Computed values

Hf4TeSe3 (Cc), Cc order with 38% unlike pairs by PET-MAD-S 1.6 (machine-learned potential) -> formation energy -1.10 eV atom⁻¹
K(H3PO4)(H2PO4) (P21/c, No. 14) by r2SCAN -> electron effective mass along a direction 10° from [100] 0.53 m0, electron effective mass m_e* at 10° from the (001) normal 0.54 m0, electron effective mass along [010] 0.56 m0